First-principles data

r2SCAN+rVV10 gives ordered CdTe0.5Se0.25S0.25 (I-42m) a mean atomic volume of 30.4 A^3/atom.